[GGA-PBEsol] Ti3GeN (Cmcm): formation energy = -1.3 eV per atom
[r²SCAN] Hf3GeSi (P4/mbm, tetragonal), randomly substituted solid solution: formation energy = -0.8 eV per atom
[r²SCAN] ZnIrBa2N (P4/mmm, tetragonal): formation energy = -0.5 eV per atom
[MACE-MPA-0 (machine-learned potential)] CGe2Si5 (Pmm2): formation energy = 0.2 eV per atom
[HSE06+D3] Sb2Te3 (R-3m): formation energy = -0.1 eV per atom; vs expt.: formation enthalpy = -56.5 kJ/mol, or -0.117 eV/atom (rhombohedral, 298 K)
[r²SCAN] RbLiCl2 (Cmcm): formation energy = -2.2 eV per atom
[r2SCAN+rVV10] C11H9AgCl4N2O2 (P2_1, monoclinic): formation energy = -0.2 eV per atom
[r²SCAN] fluorite-type CoSi2: formation energy = -0.4 eV per atom; vs expt.: formation enthalpy = -24.6 kcal/mol, or -0.356 eV/atom (298 K)
[r²SCAN] AgMgSr2 (Amm2, orthorhombic): formation energy = -0.1 eV per atom
[r²SCAN] MgIr4ZnGa2 (P4/mmm): formation energy = -0.5 eV per atom
[r²SCAN] Pd3RuAs2 (Ibam, orthorhombic): formation energy = -0.4 eV per atom
[r2SCAN+rVV10] Mo2WTe4S2 (P3m1, trigonal): formation energy = -0.4 eV per atom
[SevenNet-0 (machine-learned potential)] AlMoVNb (Ama2, orthorhombic): formation energy = -0.2 eV per atom
[r²SCAN] Ag3CuPd3O8 (C2/m): formation energy = -0.4 eV per atom
[HSE06] Hg4CdS3Se2 (R3m) (remark: doubtful: it includes the strain energy of another functional's geometry): formation energy = -0.1 eV per atom
[GGA-PBEsol] YLiMg2 (P4/mmm, tetragonal), superlattice with a 3 + 3 repeat: formation energy = -0.1 eV per atom